| formula | symmetry | case | functional | remark | result |
|---|---|---|---|---|---|
| Zr9Cu2P4 | P4/mbm | - | DFT (r2SCAN) | - | intensity reflection coefficient at 450 nm 42 %; intensity reflection coefficient at 550 nm 47 %; intensity reflection coefficient at 633 nm 51 %; intensity reflection coefficient at 650 nm 51 % |
| V(100) [Im-3m] on an Ag2SiS3(001) [P2_1/c] substrate | - | - | r²SCAN+rVV10 | this method failed a lab check: work of separation | ideal work of separation (W_sep) 2.88 J/m2 |
| CsBC4N4 | C2/c, #15 | Ge_{B}, 1 in every 4 substituted | DFT (PBEsol) | doubtful: the cell isn't fully relaxed | total spin magnetic moment of the cell 1 μ_B; maximum site-projected spin moment 0.069 μ_B |
| Ag(BF4)2 | C2/m, #12 | - | r²SCAN+rVV10 | - | Weiss temperature θW 2.1 K |
| CoC4H2O4·3H2O | P-1, #2 | - | r²SCAN+U+rVV10 | - | E_f -0.92 eV per atom |
| BaCF (010) surface | C2/m, #12 | 10.8 Å thick | DFT (r2SCAN) | doubtful: the cell isn't fully relaxed | surface electron affinity (EA) 0.87 eV |
| CsAuMnTe2 | Cmme, #67 | 120° spiral magnetic order | DFT-LDA | - | theoretical band-gap energy 0.54 eV |
| BaBiSb | P21/m | wavelength: 1550, thickness: 10 | DFT (r2SCAN) | - | power reflection coefficient at 1550 nm 43 %; −ε1/ε2 at 1550 nm 0.00; L* value 74; a* value -2; colour coordinate b* 1; chroma in the L*a*b* color space 2 |